Computed values

Cu2BaO2 (#141)
functional: r2SCAN
unit cell volume (Z = 4): 329.4 Å³
volume per atom: 16.47 Å³

B1 lead monosulfide
functional: PBEsol
cell volume (Z = 4): 205.7 Å³
volume per atom: 25.71 Å³

PaTl2Rb3Se6 (#12)
functional: r²SCAN+rVV10
volume of the unit cell (Z = 2): 761.3 Å³

orpiment (arsenious sulfide)
functional: SCAN
unit-cell volume (20 atoms): 498.0 Å³